DFT (r2SCAN) run on MnPtZnGa (I-4m2) finished: dNN(Mn–Ga) = 2.69 angstrom, dNN(Mn–Zn) = 2.69 angstrom, dNN(Pt–Zn) = 2.69 angstrom
DFT (r2SCAN) run on YNiAl₂ (#63) finished: dNN(Ni–Al) = 2.44 angstrom, dNN(Y–Ni) = 2.83 angstrom
DFT (r2SCAN) run on LiCa₂Pt₄Si₃ (#115) finished: dNN(Pt–Si) = 2.36 angstrom, dNN(Li–Pt) = 2.47 angstrom, dNN(Ca–Pt) = 3.14 angstrom
DFT (r2SCAN) run on La₄CoAl (#216) finished: dNN(La–Co) = 2.82 angstrom, closest Al–Al contact distance = 2.86 angstrom, dNN(La–Al) = 3.49 angstrom
r²SCAN+rVV10 run on MnPdTe₄ (#12) finished: dNN(Pd–Te) = 2.71 angstrom, dNN(Mn–Te) = 2.72 angstrom
DFT (r2SCAN) run on Cu₅Ge₂ (#63) finished: dNN(Cu–Ge) = 2.41 angstrom, closest Cu–Cu contact distance = 2.54 angstrom
DFT (r2SCAN) run on Ti₅TaZn₄ (#123) finished: dNN(Ti–Zn) = 2.72 angstrom, dNN(Ti–Ta) = 2.80 angstrom
r²SCAN+rVV10 run on Nd2GeCl2 (P-3m1) finished: dNN(Nd–Cl) = 2.90 angstrom, dNN(Nd–Ge) = 2.97 angstrom
r²SCAN+U run on KLiPu₂Cl₈ (#10) finished: dNN(Li–Cl) = 2.57 angstrom, dNN(Pu–Cl) = 2.68 angstrom, dNN(K–Cl) = 3.02 angstrom
DFT (r2SCAN) run on tetragonal lithium iodate finished: dNN(I–O) = 1.81 angstrom, dNN(Li–O) = 1.92 angstrom
DFT (r2SCAN) run on Sr₂Ni₄Ga₃ (#64) finished: dNN(Ni–Ga) = 2.40 angstrom, dNN(Sr–Ni) = 2.82 angstrom
r²SCAN+rVV10 run on Tl₃NpSn₂S₆ (#12) finished: dNN(Np–S) = 2.69 angstrom, dNN(Sn–S) = 2.79 angstrom, dNN(Tl–S) = 3.17 angstrom
DFT (r2SCAN) run on Mg₂Pd₇Sb₂ (#44) finished: dNN(Pd–Sb) = 2.63 angstrom, dNN(Mg–Pd) = 2.65 angstrom
r²SCAN+rVV10 run on K₂NdPmS₄ (#10) finished: dNN(Pm–S) = 2.84 angstrom, dNN(Nd–S) = 2.85 angstrom, dNN(K–S) = 3.19 angstrom
DFT (r2SCAN) run on ScZrZn₃ (#63) finished: closest Zn–Zn contact distance = 2.45 angstrom, dNN(Sc–Zn) = 2.85 angstrom, dNN(Zr–Zn) = 2.94 angstrom
r²SCAN+U+rVV10 run on C₄H₆MnO₆ (#19) finished: dNN(H–O) = 0.98 angstrom, dNN(H–C) = 1.09 angstrom, dNN(C–O) = 1.25 angstrom, dNN(Mn–O) = 2.11 angstrom